DFT results

cubic LaMg(100)/orthorhombic NiGe(001) junction; r2SCAN+rVV10; work of separation 3.04 J m⁻²; shortest nearest-neighbor distance across the interface 2.83 Å; V_CPD -2.00 eV